Computed values

Crystal, Symmetry, Method, Remark, Net magnetic moment [μB per formula unit]
LiFeF4, Cmmm, LDA+U, -, 0.00
LaTa2O5N, P4/mmm, DFT (r2SCAN), -, 0.00
MnAs2O6, P-31m, r²SCAN+rVV10, -, 0.00
Sr2FeTiO6, Fm-3m, DFT (r2SCAN), -, 0.00
KLi3TiSe4, R3m, r²SCAN+rVV10, -, 0.00
Co3Fe2Re3, Pm, DFT (r2SCAN), doubtful; another spin order may be lower, 1.18
FeGa2Te4, P-42m, LAK, not the ground state, 4.00
cubic quadruple perovskite Mn7LaO12, -, DFT (r2SCAN), -, 28.0
Y2NH3, I-42d, DFT (r2SCAN), -, 0.00
NbSn3Te5, I-4, r²SCAN+rVV10, the magnetic order is undecided, 0.00
NiCo2Ag, Pmm2, DFT (r2SCAN), another spin order may be lower, 4.45
BeTe, Pnma, DFT (r2SCAN), -, 0.00
HgMg3Po4, Pmn21, r²SCAN+rVV10, -, 0.00
MgLa2O4, Cmce, DFT (r2SCAN), -, 0.00
chalcopyrite CdGeP2, I-42d, DFT (r2SCAN), -, 0.00
InLuO3, R-3, DFT (PBEsol), -, 0.00
Au2Ag3Mg, R32, DFT (r2SCAN), -, 0.00
WLu2O6, P2/c, r²SCANh, -, 0.00
perovskite TiCaO3, Pnma, r²SCAN+U, -, 0.00
Al4NiY, Cmcm, DFT (r2SCAN), -, 0.00
Sr5Cu6ThO12, P4/mmm, r²SCAN+rVV10, -, 0.00
Cu2RuCa3, P21/m, DFT (r2SCAN), -, 0.00
Ga4SrO7, C2/c, r²SCAN+rVV10, -, 0.00
InPtNb, F-43m, DFT (r2SCAN), -, 0.00
tetragonal GdC2, -, revPBE, in its own antiferromagnetic order, 0.00
Ba4GaSb3O12, R-3m, r²SCAN+rVV10, -, 0.00
Li7Mg4N5, R3m, DFT (r2SCAN), -, 0.00
Fe3O4, Fd-3m, DFT (PBE), not the ground state, 6.00
PbHgBa, P63/mmc, r²SCAN+rVV10, -, 0.00
Sc2CeTl3S6, C2/m, r²SCAN+rVV10, -, 1.00
Hf4Cs8AsF21, P3m1, PBE0, -, 0.00
CoRhMnGe, F-43m, DFT (PBEsol), -, 5.00